Computed values

Formula  Symmetry  Case  Theory  Remark  Result
Cu5 Ge1 Pd6  Immm, orthorhombic  -  r2SCAN  -  mean net atomic charge of Pd from Bader analysis -0.29 e; mean net atomic charge of Cu from Bader analysis 0.23 e; mean net atomic charge of Ge from Bader analysis 0.54 e
Ti5Re4Rh  P4/mmm  -  r2SCAN  -  Ti 3d partial density of states at the Fermi level per eV per Ti atom 0.37; Re 5d partial density of states at the Fermi level per eV per Re atom 0.54; Rh 4d partial density of states at the Fermi level per eV per Rh atom 0.26
C14H20O3  P-1  -  HSE06  -  calculated direct band gap 5.13 eV; calculated band gap in the presence of spin-orbit coupling 5.13 eV
Ba1 Fe1 O6 Rh1  P312, trigonal  -  HSE06  -  calculated energy band gap 1.8 eV
La1 Mg2 Pd2  I4/mmm, tetragonal  -  PBEsol  -  C33 118.7 GPa; C44 15.09 GPa; ħω_p (directional average) 4.736 eV; free-carrier plasma energy in the ab plane 4.673 eV; intraband plasma frequency ωp (E ∥ c) 4.857 eV; product of resistivity and electron mean free path, averaged over directions 14.00 10⁻¹⁶ Ω m²
Pd2In  C2/m  (110) surface, 7.4 Å film  r2SCAN  -  work function φ 4.4 eV
Ag1 Cu3 In2  Amm2, orthorhombic  -  WC  -  DOS within ~0.2 eV of EF 0.255 states/eV per atom
Hg2 Mg3 S1 Se4  R3m, rhombohedral  under uniaxial strain of +1.6% in the [0001] direction  HSE06  -  calculated direct band gap 1.029 eV; strain energy per atom 1.201 meV per atom; tension-positive uniaxial stress 1.055 GPa
C3 Cr2 La1 Y1  Cm, monoclinic  -  r2SCAN  -  density of states at the Fermi level 0.48 per eV per atom
As3 La6 P2 Se1  C2/m, monoclinic  -  r²SCAN+rVV10  -  EFG Vzz (P) -0.25 ×10²¹ V/m²; EFG asymmetry parameter η at the P site 0.72; EFG Vzz (Se) 0.95 ×10²¹ V/m²; EFG asymmetry parameter η at the Se site 0.97
Al1 Cr3  Immm, orthorhombic  -  r2SCAN  -  closest Cr–Cr contact distance 2.52 Å; closest Cr–Al contact distance 2.59 Å
Ag2 Ba1 Mg1 Zn1  Imm2, orthorhombic  -  r2SCAN  -  width of the hyperbolic frequency range 0.00 eV; absorptive part ε2 of the interband dielectric function averaged from 800 to 2500 nm 46
SrGaPO  P63mc  at 600 K  r2SCAN  -  κL along a in a single 100 nm grain 4.2 W/m·K; lattice thermal conductivity κL of an individual 100 nm crystallite along the b axis 4.2 W/m·K; grain-interior phonon thermal conductivity parallel to c at 100 nm grain size 2.1 W/m·K
tetragonal ZnSnP2 (110) contacted by bcc Cr (110)  -  -  r²SCAN+rVV10 with HSE06 band edges  this method failed a lab check: a barrier's change between two metals on one substrate  n-type barrier height 0.49 eV; p-type barrier height 1.23 eV
Ba3 Lu2 O6  I4/mmm, tetragonal  -  r2SCAN  -  closest Lu–O contact distance 2.06 Å; closest Ba–O contact distance 2.57 Å
Ga2 In1 Sb2  P-3m1, trigonal  -  HSE06  -  DOS within ~0.2 eV of EF 0.308 states/eV per atom
F7 Ni1 Sr2  P2_1/c, monoclinic  -  r²SCAN+U  -  site-projected magnetic moment of Ni 0.91 μ_B
Mo4 Nb3 Ti2  P-3m1, trigonal  -  r2SCAN  -  volume per atom 16 Å3/atom
Mg2Pd2GeTe  P-4m2  (103) surface  r²SCAN+rVV10  -  surface energy per unit area 1.0 J m⁻²
As3 F1 O12 Sr5  P6_3/m, hexagonal  holes  HSE06 + SOC  The holes are so heavy that they may hop rather than move in bands, which the calculation assumes  thermopower at 300 K for a doping level of 1e+18 cm⁻³ 743 μV/K; thermopower at 300 K for a doping level of 1e+19 cm⁻³ 545 μV/K; thermopower at 300 K for a doping level of 1e+20 cm⁻³ 347 μV/K; thermopower at 300 K for a doping level of 1e+21 cm⁻³ 159 μV/K
Ag1 Rh1 S4 Sn1  Imma, orthorhombic  -  r2SCAN  -  electron–LO-phonon coupling constant αe 0.346; stabilisation energy of the electron polaron 8.6 meV; electron polaron mass 0.37 m_0; dimensionless Fröhlich hole–phonon coupling constant 0.622; hole polaron binding energy 16 meV; h⁺ polaron eff. mass 0.89 m_0
Dy2TeSe2  Immm  (011) surface  r²SCAN+rVV10  -  surface energy per unit area 0.5 J m⁻²
O11 Sn4 W1(100) surface  P-1, triclinic  -  PBEsol  -  surface energy per unit area 0.8 J m⁻²
Al1 Ca3 P3  Cmce, orthorhombic  absolute temperature 600 K  r2SCAN  -  median free path ℓ of the phonons that carry heat 17 nm; median heat-carrier speed 3.5 km s⁻¹; median relaxation time of heat-carrying phonons 4.6 ps
B3 H27 N5 Y1  P6_3, hexagonal  -  r²SCAN+rVV10  -  mean Bader atomic volume of nitrogen 16.0 Å³; mean Bader atomic volume of hydrogen 7.0 Å³; mean Bader atomic volume of yttrium 13.7 Å³; mean Bader atomic volume of boron 3.7 Å³
Al8 Pd1 Sc2  P4/mmm, tetragonal  -  r2SCAN  -  absorptive part ε2 of the interband dielectric function averaged from 800 to 2500 nm 23
Ba2Sb2O7  Imma  -  HSE06  -  calculated energy band gap 2.9 eV
Ga1 Mg2 Pt2  C2/c, monoclinic  -  r2SCAN  -  real dielectric function ε1(633 nm) -3.6; imaginary dielectric function ε2(633 nm) 14
W2CuAl  Pmmm  on the lattice of Ti2CuAl  HSE12  -  calculated energy band gap 0.0 eV
As2 Pd3 S8  P-3m1, trigonal  absolute temperature 300 K  r²SCAN+rVV10  -  lattice thermal conductivity along the a axis 2.4 W/m·K; κ_lat (b axis) 2.4 W/m·K; c-axis phonon thermal conductivity kph 2.0 W/m·K
As3 Li3 Sn1 Th1  R-3m, rhombohedral  -  r²SCAN+rVV10  -  bulk modulus B0 51 GPa
Au1 O2 Rb1  Cmcm, orthorhombic  -  WC  -  formation energy per atom -0.8 eV per atom